{"formula": "C12H8CuIN4", "sg": "P-1, triclinic", "xc": "r²SCAN+rVV10 shifted to the HSE06 gap", "calculated onset–gap separation (E_onset − E_gap) [eV]": 0.10, "E_onset (direct absorption, α = 10/μm) [eV]": 3.15, "direct optical absorption coefficient α at λ = 589 nm [per μm]": 0.00, "ideal solar cell efficiency for a 0.5 μm thick absorber with direct absorption only [%]": 12.5}